Simulation summary

Compound & Space group & Theory & Remark & r2SCAN activation energy for dissociation of adsorbed N$_{2}$ [eV] & r²SCAN barrier height E$_{b}$ for dissociative chemisorption of gaseous N$_{2}$ [eV] & r2SCAN energy of N$_{2}$ fragments coadsorbed on neighboring sites [eV] & r²SCAN transition state energy for dissociative chemisorption of N$_{2}$ [eV] \\
\hline
Au$_{7}$Pt$_{3}$ (11-2) surface & C2/m & DFT-r2SCAN & on (11−2), next to Au and Pt & 4.66 & 4.23 & 3.05 & 4.233 \\